DFT results

r2SCAN+rVV10 gives the hexagonal TaSi$_2$(10$\bar{1}$1)/tetragonal Ca$_4$As$_2$O(101) interface (remark: this method failed a lab check: work of separation) a work of separation (WoS) of 1.82 J m-2.
r2SCAN+rVV10 gives P42/mnm MgF2(110) on I41/a SrAu2O4(112) a work of separation (WoS) of 1.06 J m-2, a shortest nearest-neighbor distance across the interface of 2.02 angstrom and an interfacial dipole shift of 0.609 eV.
r2SCAN+rVV10 gives Sn(100) on In2O3(110) (bixbyite structure) (remark: this method failed a lab check: a work of adhesion's change between two substrates) an interfacial cleavage energy of 1.02 J m-2, a W$_{ad}$ (capped at 2γ_metal) of 1.02 J m-2 and a Young's contact angle of 44 degrees.
r2SCAN+rVV10 gives Pbcm CaNb2O4(100) on P4/nmm BaZrN2(001) a work of separation (WoS) of 0.88 J m-2, a shortest nearest-neighbor distance across the interface of 2.18 angstrom and an interfacial dipole shift of 2.32 eV.
r2SCAN+rVV10 gives the C49 HfGe$_2$(021)/rhombohedral Sb(0001) interface a work of separation (WoS) of 0.70 J m-2, a shortest nearest-neighbor distance across the interface of 2.73 angstrom and a contact potential difference (CPD) of 0.51 eV.
r2SCAN+rVV10 predicts that the fcc Co(100)/orthorhombic Bi$_2$TeO$_6$(010) interface (remark: this method failed a lab check: work of separation) has a work of separation (WoS) of 1.83 J m-2.
r2SCAN+rVV10 predicts that the orthorhombic PdSi(101)/tetragonal Ta$_3$B$_2$(110) interface has a work of separation (WoS) of 4.33 J m-2, a shortest nearest-neighbor distance across the interface of 2.69 angstrom and a contact potential difference (CPD) of -0.0911 eV.
r2SCAN+rVV10 predicts that the B1 TbTe(100)/hexagonal SrAgP(10$\bar{1}$4) interface (remark: this method failed a lab check: work of separation) has a work of separation (WoS) of 0.896 J m-2.